Calculated properties

1. Sn3Pb3Si4Ge2 (Cm): r²SCAN unit cell volume 691.9 Å³, number of atoms in the cell 24
2. ScSiB (P-6m2): r2SCAN+rVV10 unit cell volume 38.85 Å³, number of formula units Z 1
3. NaMgPdAgSb2 (Pmm2): r2SCAN+rVV10 volume of the conventional unit cell (Z = 1) 132.9 Å³
4. TiWAg3Al3 (Pmmm): PET-OMAD-S (machine-learned potential) cell volume 127.8 Å³, number of formula units Z 1